{"formula": "tetragonal FeW₄", "sg": "I4/m", "case": "fixed Cr₄Fe cell", "xc": "PBEsol+DMFT", "linear specific heat coefficient γ [mJ/(mol K²)]": 18.660}
{"formula": "tetragonal Al₂CoIr₂MnTi₂", "sg": "P4̄m2", "xc": "PBEsol+DMFT", "linear specific heat coefficient γ [mJ/(mol K²)]": 6.144}
{"formula": "LaIn3S6", "sg": "P21/m", "xc": "r²SCAN", "C_V at 50 K [J/(mol K)]": 70, "C_V at 100 K [J/(mol K)]": 148, "C_V at 200 K [J/(mol K)]": 213, "C_V at 298 K [J/(mol K)]": 231, "C_V at 600 K [J/(mol K)]": 245, "C_V at 1000 K [J/(mol K)]": 248}
{"formula": "Sr2CaPd3Bi4", "sg": "P-4m2", "xc": "r²SCAN+rVV10", "E_hull [meV per atom]": 76, "cohesive energy of the solid [eV per atom]": 3.66, "N(E_F) [per eV per atom]": 0.51, "bare electronic specific heat coefficient γ [mJ/(mol K²)]": 11.9, "density [g/cm³]": 8.39, "energy of formation including the spin-orbit interaction [eV per atom]": -0.671}
{"formula": "amorphous silicon boron aluminum yttrium oxynitride (Si₀.₅₄B₀.₂₁Al₀.₁₆Y₀.₀₉O₀.₇₆N₀.₆₇₄)", "xc": "r²SCAN+rVV10", "remark": "a learned potential made the glass", "vibrational entropy (300 K) [k_B per atom]": 1.50, "zero-point energy per atom [meV per atom]": 107}
{"formula": "hexagonal Co₄NiPd", "sg": "P6̄m2", "xc": "PBEsol+DMFT", "linear specific heat coefficient γ [mJ/(mol K²)]": 101.10}
{"formula": "monoclinic As₃B₄P", "sg": "Cm", "xc": "PBEsol", "orientation-averaged linear thermal expansion coefficient α_L(300 K) [ppm/°C]": 3.440, "Grüneisen parameter at room temperature": 0.726, "constant-pressure heat capacity (Cp) at room temperature [J/(mol K)]": 132.88, "entropy (298.15 K) [J/(mol K)]": 115.84}
{"formula": "LaNi2P2", "sg": "I4/mmm", "xc": "PBEsol", "lowest zone-center optical phonon frequency (negative if imaginary) [cm⁻¹]": 98.91, "orientation-averaged linear thermal expansion coefficient α_L(300 K) [ppm/°C]": 14.08, "Grüneisen parameter at room temperature": 2.245, "constant-pressure heat capacity (Cp) at room temperature [J/(mol K)]": 118.80, "entropy (298.15 K) [J/(mol K)]": 149.90}